DFT results

Crystal  Space group  Functional  Plasma frequency [eV]  Rms Fermi velocity [×10⁵ m/s]  Resistivity times mean free path [×10⁻¹⁶ Ω m²]  Lowest plasma frequency [eV]  Highest plasma frequency [eV]  Resistivity times mean free path along best axis [×10⁻¹⁶ Ω m²]
monoclinic Pt2LaCa2  P2_1/m  r²SCAN  2.45  3.88  34.2  2.09  2.67  28.6